La2CuAuIn6 (Amm2); PBEsol; average distance d_avg from Au to the 5 nearest atoms: 2.700 Å